Calculated properties

Calculations on the ZnCuMg(211) surface in Imma with r2SCAN (remark: on (211), N next to Mg, H to Cu and Zn) yield an adsorption energy ΔE_ads of NH3 dissociated into neighboring fragments, calculated with r2SCAN of -1.07 eV.